Computed values

crystal	symmetry	functional	result
monoclinic TmFeO3	Cc	PBE+U	conventional cell volume 745.8 Å³; number of atoms in the cell 60
monoclinic Ag2HgGeSe3Te	Cm	HISS	conventional cell volume 442.4 Å³; number of formula units Z 2
monoclinic C2NF3	P21/c	HSE06+D3	conventional cell volume 377.5 Å³; number of atoms in the cell 24
orthorhombic PbSbNO2	Ima2	revPBE0	conventional cell volume 269.1 Å³; number of formula units Z 4; volume per atom 13.46 Å³
tetragonal LaPdGaN	P4/nmm	PET-OMat-S (machine-learned potential)	conventional cell volume 143.4 Å³; number of atoms in the cell 8
monoclinic Na4CoO3	Cc	r²SCAN+U	cell volume (Z = 4) 464.0 Å³; volume per atom 14.50 Å³
B2 BaSe	-	PET-OMAD-S (machine-learned potential)	conventional cell volume 60.43 Å³; number of atoms in the cell 2
monoclinic Cd3HgSb4AsP3	Cm	HISS	unit cell volume 574.1 Å³; number of formula units Z 2